First-principles data

Compound; Symmetry; System; Method; Average distance between Ta and its 6 nearest neighbours [Å]; Average distance between Nb and its 6 nearest neighbours [Å]
monoclinic ordered Hf0.5Zr0.5Ta0.5Nb0.5S4; Pm; 2 + 2 superlattice; PBE+D3(BJ); 2.475; 2.481